First-principles data

PBE+U predicts that Bi2Cr3SbO9 in C2/m, #12 has a cell volume V of 739.2 Å³ and a number of formula units Z of 4.
DFT (r2SCAN) gives AuIrO4 in R-3m, #166 a cell volume V (hexagonal axes) of 703.1 Å³ and a number of formula units Z of 9.
MACE-MPA-0 (machine-learned potential) gives Pb4Hg2SnTe7 in R3m, #160 a cell volume V (hexagonal axes, 42 atoms) of 1393 Å³.
PBE+U gives Ag4V3CoO8 in C2/m, #12 a cell volume V (32 atoms) of 412.5 Å³.
DFT (r2SCAN) gives CaZn3SeTe3 in R3m a cell volume V (hexagonal axes, 24 atoms) of 726.8 Å³.
DFT (r2SCAN) predicts that D019 YAl3 in P63/mmc has a cell volume V (8 atoms) of 157.0 Å³.
hybrid DFT (HSE06) gives MgGa2S4 in R3m, #160 a cell volume V (hexagonal axes, Z = 6) of 812.7 Å³ and a volume per atom of 19.35 Å³.
DFT (r2SCAN) gives MgFe3B4 in Cmcm, #63 a cell volume V of 280.6 Å³, a number of atoms in the cell of 32 and a volume per atom of 8.770 Å³.